{"formula": "L12 Pt3Sc", "xc": "DFT-PBEsol", "unit cell volume [Å³]": 61.76, "number of atoms in the cell": 4}
{"formula": "rhombohedral ScKTeS", "sg": "R3m, rhombohedral", "xc": "r2SCAN+rVV10", "unit cell volume (hexagonal axes) [Å³]": 324.2, "number of atoms in the cell": 12, "volume per atom [Å³]": 27.02}